First-principles data

compound, symmetry, functional, result
MgNb₂Si₂, #127, r2SCAN, cell volume 160.2 Å³; number of atoms in the cell 10
Al₂SeS, #160, r²SCAN+rVV10, "unit cell volume (hexagonal axes, 12 atoms) 279.9 Å³"
LiH, #225, PBEsol, unit cell volume 62.71 Å³; number of atoms in the cell 8; volume per atom 7.839 Å³
CaRh2Si, Pnma, r2SCAN, unit cell volume 264.8 Å³; number of formula units Z 4